DFT results

We ran r2SCAN+rVV10 on the (0001) surface of CaSb<sub>2</sub>Zn<sub>2</sub> (space group P-3m1) (Zn-terminated, with Sb beneath) and found that its surface energy γ is 0.5 J m⁻².